Simulation summary

Compound	Space group	Theory	ρ × λ (directional average) [10⁻¹⁶ Ω m²]	(ρλ)_ab [10⁻¹⁶ Ω m²]	out-of-plane (c-axis) ρλ product [10⁻¹⁶ Ω m²]	Voigt-Reuss-Hill Poisson ratio ν_VRH	Polycrystalline longitudinal sound velocity [km s⁻¹]	Polycrystalline transverse sound velocity [km s⁻¹]
Y2InN (yttrium indium nitride)	R-3m	DFT-PBEsol	14.96	11.80	32.22	0.265	5.025	2.843
intermetallic SrAg2Au	R3m	DFT-PBEsol	16.21	13.56	26.68	0.316	3.020	1.566
intermetallic ScPt2Ga	I-4m2	DFT-PBEsol	14.07	12.64	18.18	0.390	4.159	1.768
SSbSc2	P-6m2	DFT-PBEsol	18.99	15.83	31.61	0.258	5.486	3.132